Computed values

We ran rev-vdW-DF2 on HfPtVS6 (space group P-31c, No. 163) (remark: another spin order may be lower) and found that its magnetic moment is 1.00 μB/formula unit.
When EuO(OH) (europium oxide hydroxide) (space group P2_1/m, No. 11) is calculated with r2SCAN, the magnetic moment is 6.0 μB/formula unit.